Si incorporated on the Hf sublattice neighboring Ca incorporated on the Hf sublattice (Si_Hf–Ca_Hf) in m-HfO2 was studied in HSE06 hybrid DFT (remark: some electrons of Ca_Hf–Si_Hf(-4) may be the host's own; Ca_Hf–Si_Hf(-4) may not be converged), where its total spin moment for q = -4 equals 0 Bohr magnetons.
Within r2SCAN meta-GGA, Au5Al [Cmmm] is found to have a bare conduction-electron plasma energy E_p of 7.37 eV, a minimum unscreened plasma energy over polarizations of 6.60 eV, a −Re(ε)/Im(ε) at a wavelength of 633 nm of 1.1, an opaque-surface solar absorptance α_sol of 24 %, a visible light transmittance of a 10 nm film of 39 % and an energy width ΔE of the hyperbolic window of 0.00 eV.
MnHCl3 [P-1, No. 2] was studied in r2SCAN+U+rVV10, where its principal component of the electric field gradient at the manganese site equals 2.42 ×10²¹ V/m², its EFG asymmetry parameter η at the Mn site equals 0.36, its absolute value of eQV_zz/h at the manganese nucleus equals 19.3 MHz, its Mn NQR frequency ν_NQR (highest line) equals 5.65 MHz, its principal component of the electric field gradient at the hydrogen site equals 1.82 ×10²¹ V/m² and its EFG asymmetry parameter η at the H site equals 0.02.
The (0 1 0) surface plane of KAlAs2O7 [P-1, No. 2] (terminated by a half-occupied layer of K2O2, with AsO beneath, from the bulk band edges) was studied in r2SCAN meta-GGA, where its VBM depth below vacuum equals 6.73 eV.
Within r2SCAN meta-GGA, the (0 0 1) surface plane of Cu4In3AlSe8 [P1, No. 1] (Cu-terminated, with Se beneath and, on the other side, Se-terminated, with In and Se beneath) is found to have an average surface formation energy of 0.44 J m⁻² and an azimuthally averaged mean surface stress (tensile > 0) of 0.0 N/m.
KCuNpS3 [Cmcm] was studied in r2SCAN meta-GGA, where its E_above_hull equals 0.0 meV per atom, its cohesive energy of the solid equals 4.54 eV/atom, its calculated density equals 5.07 g/cm3 and its DFT+SOC formation energy equals -1.539 eV/atom.
The (110) surface of CuGaTeSe [I212121] (ending in CuGaSe2 over CuGaTe2, from the bulk band edges) was studied in HSE06 hybrid DFT, where its CBM depth below vacuum equals 4.15 eV.
B2 WMo [Pm-3m] was studied in r2SCAN meta-GGA, where its DOS at E_F with SOC equals 0.43 per eV per atom.
LaPt4Al3 [R-3m, No. 166] was studied in r2SCAN meta-GGA, where its DOS at E_F with SOC equals 0.26 per eV per atom and its E_coh (SOC) equals 5.54 eV/atom.
Al2SbP [I-42d, No. 122] was studied in phonons at Γ and the response to a field (r2SCAN+rVV10), where its zero-frequency dielectric constant ε(0) given to AMSET equals 10.9 and its effective polar-optical-phonon (POP) energy equals 52 meV.
Within TASK, Al5Sb3As2 [C2, No. 5] (remark: doubtful) is found to have an average electron effective mass of 0.33 mₑ.
InAsS [P21/m] (at 300 K) was studied in r2SCAN+rVV10, where its ω at 50% κ_ph accumulation (100 nm grains) equals 76 cm⁻¹ and its ω at 90% κ_ph accumulation (100 nm grains) equals 190 cm⁻¹.
Within r2SCAN meta-GGA, Ca2PtAl3 [P63/mmc, No. 194] is found to have an elastic constant C11 of 147 GPa, an elastic constant C12 of 35.5 GPa, an elastic constant C13 of 49.9 GPa, an elastic constant C33 of 177 GPa and an elastic constant C44 of 60.7 GPa.
KNpF4 [Cmmm, No. 65] was studied in r2SCAN meta-GGA, where its E_above_hull equals 0.0 meV per atom, its cohesive energy of the solid equals 5.24 eV/atom, its calculated density equals 5.81 g/cm3 and its DFT+SOC formation energy equals -3.745 eV/atom.
Within r2SCAN meta-GGA, Mg3Rh7P4 [C2/m] is found to have a bulk modulus B of 175 GPa.
Within r2SCAN meta-GGA, Ti3VIr6 [P21/m, No. 11] is found to have a DOS at E_F with SOC of 0.58 per eV per atom and an E_coh (SOC) of 6.44 eV/atom.